First-principles data

Task: estimate the r²SCAN+rVV10 result for tetragonal BaCaBi (P4/nmm).
Answer: mean Bader charge (Ba) 1.08 e, mean Bader charge (Ca) 1.21 e and mean Bader charge (Bi) -2.29 e